compound  symmetry  method  result
α-rhombohedral B  -  PBEsol  unit cell volume (hexagonal axes, 36 atoms) 257.7 Å³
MgZrRuGa  F4̄3m  PBEsol  unit cell volume 265.6 Å³; number of atoms in the cell 16; volume per atom 16.60 Å³